Simulation summary

Calculations on Au<sub>2</sub>CaSc in P4/mmm, No. 123 with DFT (r2SCAN) yield an imaginary dielectric function ε<sub>2</sub> (interband only) at 3 eV of 8.6 and an imaginary dielectric function ε<sub>2</sub> (interband only) at 5 eV of 5.3. With DFT (r2SCAN), we obtain for CaAg5Ga2 in Immm an imaginary dielectric function ε<sub>2</sub> (interband only) at 0.5 eV of 74, an imaginary dielectric function ε<sub>2</sub> (interband only) at 0.75 eV of 55, an imaginary dielectric function ε<sub>2</sub> (interband only) at 1 eV of 33, an imaginary dielectric function ε<sub>2</sub> (interband only) at 1.25 eV of 29, an imaginary dielectric function ε<sub>2</sub> (interband only) at 1.5 eV of 21 and an imaginary dielectric function ε<sub>2</sub> (interband only) at 2 eV of 10. Calculations on La<sub>3</sub>Sn<sub>2</sub>Zn<sub>4</sub> in C2/m, No. 12 with DFT (r2SCAN) yield an imaginary dielectric function ε<sub>2</sub> (interband only) at 3 eV of 12 and an imaginary dielectric function ε<sub>2</sub> (interband only) at 5 eV of 9.4. Calculations on YbMgTl2 in Fm-3m with DFT (r2SCAN) yield an imaginary dielectric function ε<sub>2</sub> (interband only) at 3 eV of 13 and an imaginary dielectric function ε<sub>2</sub> (interband only) at 5 eV of 3.3.